Computed values

amorphous Zn36Mg27Sn22In15 oxide was studied in r2SCAN+rVV10 (remark: a learned potential made the glass), where its phonon contribution to the entropy at 300 K equals 2.48 k_B per atom and its E_ZPE equals 64.1 meV per atom.
amorphous Ge46As18Se36 was studied in r2SCAN+rVV10 (remark: a learned potential made the glass), where its phonon contribution to the entropy at 300 K equals 4.62 k_B per atom and its E_ZPE equals 28.2 meV per atom.
Within r2SCAN+rVV10, glassy Zn0.62W0.2Ge0.18O1.58 (remark: a learned potential made the glass) is found to have a phonon contribution to the entropy at 300 K of 2.66 k_B per atom and an E_ZPE of 67.6 meV per atom.
amorphous Ta55Al25La13Si7 oxide was studied in r2SCAN+rVV10 (remark: a learned potential made the glass), where its phonon contribution to the entropy at 300 K equals 2.30 k_B per atom and its E_ZPE equals 76.1 meV per atom.
Within r2SCAN+rVV10, glassy Si0.54Ge0.22Ti0.16B0.08O1.96 (remark: a learned potential made the glass; the cells have voids) is found to have a phonon contribution to the entropy at 300 K of 1.94 k_B per atom and an E_ZPE of 96.0 meV per atom.
glassy Nb0.62Ti0.23Zr0.15O2.31 was studied in r2SCAN+rVV10 (remark: a learned potential made the glass), where its phonon contribution to the entropy at 300 K equals 2.27 k_B per atom and its E_ZPE equals 71.9 meV per atom.
Within r2SCAN+rVV10, glassy Hf0.74Ti0.15Sc0.11O1.945 (remark: a learned potential made the glass) is found to have a phonon contribution to the entropy at 300 K of 2.32 k_B per atom and an E_ZPE of 69.3 meV per atom.
Within r2SCAN+rVV10, glassy Sn0.56In0.39Si0.05O1.805 (remark: a learned potential made the glass) is found to have a phonon contribution to the entropy at 300 K of 2.44 k_B per atom and an E_ZPE of 67.9 meV per atom.
Within r2SCAN+rVV10, glassy SiBOxNy (Si:B = 91:9, O:N = 29:71) (remark: a learned potential made the glass) is found to have a phonon contribution to the entropy at 300 K of 1.25 k_B per atom and an E_ZPE of 112 meV per atom.
amorphous Zr53Ba47 oxynitride with 30% N was studied in r2SCAN+rVV10 (remark: a learned potential made the glass), where its phonon contribution to the entropy at 300 K equals 3.05 k_B per atom and its E_ZPE equals 55.3 meV per atom.
glassy Ge48S20Se32 was studied in r2SCAN+rVV10 (remark: a learned potential made the glass), where its phonon contribution to the entropy at 300 K equals 4.49 k_B per atom and its E_ZPE equals 30.2 meV per atom.
a-B18Ni80Si2 was studied in r2SCAN meta-GGA (remark: a learned potential made the glass), where its phonon contribution to the entropy at 300 K equals 3.16 k_B per atom and its E_ZPE equals 47.1 meV per atom.